Calculated properties

When Ga3As2Sb [P3m1] is calculated with PET-MAD-S 1.6 (machine-learned potential), the unit cell volume is 148.9 Å³ and the number of formula units Z is 1. We ran GFN1-xTB (tight binding) on In4N3P [Pm, monoclinic] and found that its unit cell volume (8 atoms) is 156.9 Å³. We ran MACE-MPA-0 (machine-learned potential) on AlMgPt2 [I4/mmm, tetragonal] and found that its unit cell volume (8 atoms) is 120.7 Å³. We ran DFT-PBEsol on Be3Se4Zn [P-43m, cubic] and found that its unit cell volume is 145.5 Å³, its number of formula units Z is 1 and its volume per atom is 18.19 Å³. When Li2O2Zn [P-4m2, tetragonal] is calculated with DFT-HSE06, the unit cell volume is 47.30 Å³, the number of formula units Z is 1 and the volume per atom is 9.460 Å³. We ran DFT (LDA) on zinc-blende AsGa and found that its unit cell volume (Z = 4) is 178.6 Å³. We ran DFT-PBEsol on BIn4NP4 [R3m, rhombohedral] and found that its unit cell volume (hexagonal axes) is 612.7 Å³, its number of atoms in the cell is 30 and its volume per atom is 20.42 Å³. When Pt2RbSe3 [R-3m, rhombohedral] is calculated with HSEsol, the unit cell volume (hexagonal axes) is 951.1 Å³ and the number of formula units Z is 6. When Al2InPd5 [I4/mmm, tetragonal] is calculated with DFT-r2SCAN, the unit cell volume (Z = 2) is 243.0 Å³ and the volume per atom is 15.19 Å³. We ran DFT-r2SCAN on Cu2KO2Rb [Amm2, orthorhombic] and found that its unit cell volume is 269.6 Å³, its number of formula units Z is 2 and its volume per atom is 22.47 Å³. We ran r2SCAN+rVV10 on Cu2SnTe3 [Cc, monoclinic] and found that its unit cell volume is 2710 Å³ and its number of atoms in the cell is 96. We ran MS1 on AgPdY2 [P4/mmm, tetragonal] and found that its unit cell volume (4 atoms) is 90.73 Å³.